{"compound": "MnFe4Co5", "space_group": "P4/m", "method": "r²SCAN", "unit cell volume (Z = 1) [Å³]": 114.7}
{"compound": "Hf2CuAl", "space_group": "Fm-3m", "method": "r²SCAN", "cell volume [Å³]": 282.5, "number of formula units Z": 4}
{"compound": "Ti4CN", "space_group": "Cmmm", "method": "OFR2", "unit cell volume (Z = 2) [Å³]": 151.0, "volume per atom [Å³]": 12.59}
{"compound": "HfWSi", "space_group": "P3m1", "method": "PET-MAD-S 1.6 (machine-learned potential)", "unit cell volume [Å³]": 53.20, "number of formula units Z": 1}